Calculated properties

With DFT-HSE06, we obtain for a (101)-oriented surface of RhNi4 (space group #87) (d_slab = 9.0 Å) (remark: doubtful: the cells may be in different spin or electronic states, so their differences needn't come from the stated change) an average DOS within approximately ±0.2 eV of the Fermi level of 0.255 states/eV per atom, a degree of spin polarisation around EF of -12.98 % and a largest on-site spin moment of 1.127 Bohr magnetons. Calculations on MgIr2Si (space group #225) with DFT-r2SCAN yield an imaginary part of the interband dielectric function at 0.5 eV of 16, an imaginary part of the interband dielectric function at 0.75 eV of 30, an imaginary part of the interband dielectric function at 1 eV of 31, an imaginary part of the interband dielectric function at 1.25 eV of 24, an imaginary part of the interband dielectric function at 1.5 eV of 21 and an imaginary part of the interband dielectric function at 2 eV of 16. With DFT-r2SCAN, we obtain for the (101) surface of Sc3C4 (space group P4/mnc) (ending in C over C) a WF of 4.0 eV. Calculations on Sn2H2Cl4 (space group #14) (external pressure of 1 GPa) with TM yield a harmonic mean of the directional hole effective masses of 1.800 m_e. With DFT-PBEsol, we obtain for LuZnGe (space group #194) (remark: without LO-TO splitting) a highest optical phonon frequency at Γ of 267 cm^-1. Calculations on Y4Pd5Pt (space group #12) with DFT-r2SCAN yield an average volume per atom of 20 Å³ per atom. With DFT-r2SCAN, we obtain for Ga2SiF6 (space group Pnnm) (remark: without LO-TO splitting) a highest optical phonon frequency at Γ of 739 cm^-1. With r²SCAN+U shifted to the HSE06 gap, we obtain for Fe(SeO4)F (space group #15) a threshold energy for direct absorption of 1 per micrometer of 4.17 eV, a calculated absorption onset energy minus bandgap of 0.22 eV, a threshold energy for direct absorption of 10 per micrometer of 4.34 eV, a 589 nm absorption coefficient due to k-conserving transitions of 0.00 per μm and an ideal solar conversion efficiency of a 0.5 micron thick PV cell without phonon-assisted absorption of 0.0 %. With DFT-HSE06, we obtain for antisite Zr on the Sr sublattice in SrZr6O2F22 (space group #186) (remark: further charges may be stable; The perfect crystal gains by a distortion that a defect or a carrier set off in another calculation, so it is probably unstable at 0 K, and these numbers are for the undistorted form) a (2+/0) CTL above the VBM of 5.98 eV and a (2+/0) CTL below the CBM of 0.79 eV. With DFT-r2SCAN, we obtain for MgS2O7 (magnesium disulfate) (space group #2) a maximum polar-mode LO frequency ωLO of 1382 cm^-1. Calculations on Lu5Si3 on Si(111), with segregated F with r²SCAN with HSE06 band edges (remark: this method failed its lab check) yield a Schottky barrier Φn of 0.12 eV and a Schottky barrier Φp of 1.00 eV. With DFT-r2SCAN, we obtain for ScHf3Zr3 (space group P63/m) a formation energy from the elements of 0.0 eV atom⁻¹. With DFT-HSE06, we obtain for C3H10Br3HgN (space group P21/c) a calculated smallest valence-to-conduction band separation at the same k-point of 3.79 eV, a calculated fundamental gap including spin–orbit effects of 3.72 eV and a calculated smallest same-k valence-to-conduction gap with SOC of 3.72 eV. With DFT-r2SCAN, we obtain for YZr2Sn (space group #63) an elastic constant C44 of 48.0 GPa, an elastic constant C55 of 74.7 GPa and an elastic constant C66 of 49.0 GPa. Calculations on YMnSi (space group #129) with DFT-r2SCAN yield an imaginary part of the interband dielectric function at 3 eV of 11 and an imaginary part of the interband dielectric function at 5 eV of 8.9. Calculations on SrTeSe2 (space group P1) with r²SCAN+rVV10 yield an effective mass of electrons of 0.32 m_e.